Computed values

r2SCAN meta-GGA predicts that Sm3BeCrS7 (space group P63) (at 300 K) has a median mean free path Λ of thermal energy carriers of 49 nm, a median group velocity of heat-carrying phonons of 2.4 km/s and a median lifetime of the phonons responsible for heat conduction of 16 ps. r2SCAN meta-GGA predicts that Y₄SnSeS₂ (space group P2/m, #10) has a N(E_F) of 0.34 per eV per atom.